First-principles data

With r2SCAN+rVV10, we obtain for CoIrGeSi3 [Cm] a cell volume (12 atoms) of 171.4 Å³.
Calculations on cubic CaAuAgIn [F4̄3m] with MS1 yield a cell volume V of 339.8 Å³ and a number of formula units Z of 4.
Calculations on orthorhombic GaAl₂N₃ [Imm2] with DFT-PBEsol yield a cell volume (12 atoms) of 129.3 Å³ and a volume per atom of 10.77 Å³.
With DFT-PBEsol, we obtain for monoclinic In₂Ge₂S₇ [C2/m] a volume of the conventional unit cell of 524.0 Å³ and a number of formula units Z of 2.
With PBEsol+SOC, we obtain for hexagonal RbY₂CsS₄ [P6̄m2] a cell volume of 216.9 Å³ and a number of formula units Z of 1.
Calculations on Sr2CuS3 [Immm] with SevenNet-l3i5 (machine-learned potential) yield a unit cell volume (12 atoms) of 289.1 Å³.
Calculations on tetragonal ZrSi₃C₄ [P4̄m2] with DFT-r2SCAN yield a unit-cell volume (Z = 1) of 93.99 Å³.
Calculations on tetragonal CaV₄O₉ [P4/n] with r2SCAN+U yield a unit cell volume (28 atoms) of 345.5 Å³.
Calculations on tetragonal Cu₄(SO₄)Se [P4/n] with r2SCAN+rVV10 yield a volume of the conventional unit cell (20 atoms) of 303.2 Å³.
Calculations on trigonal WNb₃C₂N₂ [P3m1] with DFT-r2SCAN yield a cell volume (8 atoms) of 87.44 Å³.
With DFT-r2SCAN, we obtain for Sc5TiIn2 [Amm2] a volume of the unit cell (16 atoms) of 357.6 Å³ and a volume per atom of 22.35 Å³.
With DFT-r2SCAN, we obtain for orthorhombic ZrTi₂Ni [Cmcm] a volume of the unit cell (Z = 4) of 270.7 Å³ and a volume per atom of 16.92 Å³.
Calculations on orthorhombic In₂GaAlAs₂P₂ [Pmm2] with r2SCAN+D4 yield a unit cell volume of 191.2 Å³, a number of formula units Z of 1 and a volume per atom of 23.90 Å³.
With DFT-PBEsol, we obtain for rhombohedral Li₂B₂ZrO₆ [R3̄m] a unit cell volume (hexagonal axes, 33 atoms) of 364.7 Å³.
With GFN1-xTB (tight binding), we obtain for hexagonal Ir [P6₃/mmc] a unit cell volume (4 atoms) of 61.24 Å³.
With PET-MAD-S 1.6 (machine-learned potential), we obtain for Zn5S3Se2 [R3m] a unit cell volume (hexagonal axes) of 624.6 Å³ and a number of formula units Z of 3.
With DFT (LDA), we obtain for galena (PbS) a unit cell volume of 201.6 Å³ and a number of atoms in the cell of 8.
With DFT-r2SCAN, we obtain for ZrMnSb2 [P-3m1] a unit cell volume (4 atoms) of 94.20 Å³.
With PET-MAD-S 1.6 (machine-learned potential), we obtain for tetragonal CuAu₅Sn₄ [I4] a unit-cell volume of 417.5 Å³, a number of atoms in the cell of 20 and a volume per atom of 20.88 Å³.
With DFT (LDA), we obtain for GaAl3B2N6 [P3m1] a unit-cell volume of 107.4 Å³ and a number of formula units Z of 1.
With DFT-PBEsol, we obtain for monoclinic Os₂GaP [P2₁] a unit cell volume (Z = 2) of 112.3 Å³ and a volume per atom of 14.04 Å³.
Calculations on vacancy-ordered double perovskite Cs2SnCl6 [Fm-3m] with DFT (LDA) yield a cell volume V (Z = 4) of 1002 Å³.
Calculations on orthorhombic HfNbB₂ [Cmcm] with DFT-r2SCAN yield a unit cell volume of 200.2 Å³ and a number of atoms in the cell of 16.
With DFT-r2SCAN, we obtain for orthorhombic Ba₂LaAlO₅ [Fmmm] a unit cell volume of 1140 Å³ and a number of formula units Z of 8.